DFT results

| compound | symmetry | case | theory | remark | defect formation enthalpy ΔHf [eV] |
|---|---|---|---|---|---|
| Ag3GeS4 | Pmn2_1 | V_S (q = 0) center (site 2 of 3), 32-atom supercell, referenced to the pure elements | HSE06 | doubtful: it includes the strain energy of another functional's geometry | -0.1 |
| ZrTiGeSi3 | C222_1 | Zr_Si (q = 0) center (14-fold site), 36-atom supercell, referenced to the pure elements | LDA | doubtful: it includes the strain energy of another functional's geometry | 0.7 |
| LaSiBO5 stillwellite | P3_1 | V_Si (q = 0) center, under silicon-rich conditions | r2SCAN | - | 11.8 |
| 4H hexagonal perovskite BaCrO3 | - | V_Cr (q = 0) center, 40-atom supercell, referenced to the pure elements | HSE06 | not the ground state; doubtful: it includes the strain energy of another functional's geometry | 6.7 |